First-principles data

TiIr2Pt [P4/mmm] by DFT (r2SCAN) => plasma frequency 5.41 eV, root mean square (RMS) electron velocity on the Fermi surface 6.80 ×10⁵ m/s, interconnect figure of merit ρλ 11.9 ×10⁻¹⁶ Ω m², lowest free-carrier plasma energy 4.97 eV, maximum Drude plasma frequency 5.62 eV, resistivity–mean free path product along the best axis 11.0 ×10⁻¹⁶ Ω m²
La4NSeS2 [P2/m] by DFT (r2SCAN) => plasma frequency 2.99 eV, root mean square (RMS) electron velocity on the Fermi surface 4.25 ×10⁵ m/s, interconnect figure of merit ρλ 25.4 ×10⁻¹⁶ Ω m², lowest free-carrier plasma energy 2.63 eV, maximum Drude plasma frequency 3.29 eV, resistivity–mean free path product along the best axis 21.8 ×10⁻¹⁶ Ω m²
PtPd4Ba7 [Cm] by DFT (r2SCAN) => plasma frequency 2.26 eV, root mean square (RMS) electron velocity on the Fermi surface 3.80 ×10⁵ m/s, interconnect figure of merit ρλ 38.3 ×10⁻¹⁶ Ω m², lowest free-carrier plasma energy 1.86 eV, maximum Drude plasma frequency 2.59 eV, resistivity–mean free path product along the best axis 31.6 ×10⁻¹⁶ Ω m²
Y4PtTe2Se [P2/m] by r2SCAN+rVV10 => plasma frequency 2.41 eV, root mean square (RMS) electron velocity on the Fermi surface 3.44 ×10⁵ m/s, interconnect figure of merit ρλ 31.6 ×10⁻¹⁶ Ω m², lowest free-carrier plasma energy 2.01 eV, maximum Drude plasma frequency 2.72 eV, resistivity–mean free path product along the best axis 25.2 ×10⁻¹⁶ Ω m²